Ru(0001) on Sr-terminated SrMoO3(001) by r2SCAN+rVV10 → work of separation 1.45 J/m², work of adhesion Wad (at most 2γ_metal) 1.45 J/m², Young's contact angle 124 degrees
cubic NbN(100)/orthorhombic NbB(001) junction by r2SCAN+rVV10 → work of separation 3.29 J/m², shortest nearest-neighbour distance across the interface 2.15 Å, V_CPD -0.377 eV